1. Rb2LiGaBi2 [Ibam]: r²SCAN+rVV10 a-axis hole effective mass 0.27 m0, effective hole mass along the crystallographic c axis 0.56 m0, b-axis hole effective mass 12 m0
2. C10H22MgO2 [C2/c]: r²SCAN+rVV10 E_hull 246 meV atom⁻¹, E_coh per atom 4.10 eV per atom, density 1.16 g/cm^3
3. ZrTe [P-6m2], neutral Te vacancy, Te-rich: DFT-r2SCAN unrelaxed defect formation energy 4.59 eV, ΔM_tot 0.0 Bohr magnetons
4. Ca3USc2P6 [C2/m]: DFT-r2SCAN electron band mass 6.10 m0
5. AgBi2InS5 [Cmc21]: r²SCAN with spin–orbit coupling (remark: The undoped crystal's own electrons and holes change the coefficient by 10 μV/K or more up to 10¹⁸ per cm³ at 900 K, and the second set's often at heavier doping and lower temperature too. Those values hang on the gap, and on giving electrons and holes the same relaxation time. r2SCAN usually makes a gap too narrow. HSE06 gives these bands a gap of 1.51 eV) intrinsic σ/τ at 600 K 0.00045 ×10¹⁸ per Ω m s, intrinsic σ/τ at 900 K 0.018 ×10¹⁸ per Ω m s
6. TlCu2InCl6 [R-3]: WC (remark: doubtful) hole effective mass mh* harmonically averaged over directions 4.657 m0
7. Na2PdZnO4 [P2/m]: DFT-PBEsol K0 112 GPa
8. Mg2NbN3 [C2/c], at 300 K: DFT-r2SCAN median group velocity vg of the heat carriers in the direction of maximum thermal conductivity 4.0 km s⁻¹, median τph (heat carriers, highest-κ direction) 24 ps
9. Tl6PaCl12 [R-3]: r²SCAN+rVV10 E_form -1.42 eV per atom
10. alpha-GaGeTe: r²SCAN+D4 min ω_opt(Γ) 41 cm^-1, highest optical phonon frequency for q → 0 including the nonanalytic term 297 cm^-1, largest principal static dielectric constant 13.26
11. LaMo6Se8 [R-3]: DFT-r2SCAN calculated band-gap energy 0.00 eV; vs experiment: band gap = 0 eV (Chevrel phase, a metal, no gap)
12. Pd2Zn [Pnma]: DFT-r2SCAN ε2^inter(3 eV) 10, ε2^inter(5 eV) 5.1